Simulation summary

NbMoCo2 (Cmmm) by LDA → unit cell volume 101.8 Å³, number of formula units Z 2
Ca2Zr2Se3Te3 (Amm2) by LDA → unit cell volume 592.9 Å³, number of atoms in the cell 20
RbK4IO6 (Cm) by r2SCAN → unit cell volume 426.5 Å³, number of atoms in the cell 24
BaCuBi (#194) by r2SCAN → unit cell volume 185.3 Å³, number of formula units Z 2, volume per atom 30.89 Å³
NbSn2Se2S4 (#12) by HSE06+D3(BJ) → unit cell volume (18 atoms) 394.8 Å³
RuNb3CrN5 (#44) by SevenNet-l3i5 (machine-learned potential) → unit cell volume (Z = 2) 216.8 Å³, volume per atom 10.84 Å³
Mg2Hg3S4Se (Imm2) by PBEsol → unit cell volume 498.3 Å³, number of atoms in the cell 20
C14H24Sn2 (C2/m) by HSE06+D3 → unit cell volume (Z = 2) 872.2 Å³